## ordered Ga1.75Al0.25O3 (P-1), electron transport
r2SCAN + SOC results
thermoelectric power (TEP) at room temperature with doping of 1e+18 per cubic centimetre: -332 μV/K
thermoelectric power (TEP) at room temperature with doping of 1e+19 per cubic centimetre: -150 μV/K
thermoelectric power (TEP) at room temperature with doping of 1e+20 per cubic centimetre: -41 μV/K

## BaAg2GeSSe3 (P1), -2% uniaxial strain along [100]
HSE06 results
lowest zone-center optical phonon frequency (negative if imaginary): 28.99 cm⁻¹

## ordered W0.5Mo0.5Se1.5S0.5 (P-6m2), at 300 K
r2SCAN+rVV10 results
cutoff frequency for 50% of the phonon heat transport: 74 cm⁻¹
cutoff frequency for 90% of the phonon heat transport: 127 cm⁻¹

## CaMg2CdO4 (Cmmm), +3% biaxial strain in the (001) plane, other dimensions held
HSE06 results
calculated E_gap: 3.4 eV

## CuPt2S4 (P2/m), Br substituting for S, site 2m at 0.25 0 0.76, in the growth that favours it most
r2SCAN with HSE06 band edges results
formation energy E_f of the defect with charge +1 for a Fermi level at the top of the valence band: 0.73 eV
formation energy E_f of the defect with charge 0 for a Fermi level at the top of the valence band: 1.61 eV
formation energy E_f of the defect with charge -1 for a Fermi level at the top of the valence band: 2.75 eV

## PdAgZnIn (F-43m)
PET-OMat-S (machine-learned potential) results
remark: without LO-TO splitting
highest phonon wavenumber at q = 0 (without LO–TO splitting): 145 cm⁻¹

## ordered Cs1.5Li1.5As (R-3m)
LDA results
formation energy from the elements: -0.5 eV/atom

## CaRhPtGe2 (I-4m2)
r2SCAN results
resistivity–mean free path product along the worst axis: 16.2 ×10⁻¹⁶ Ω m²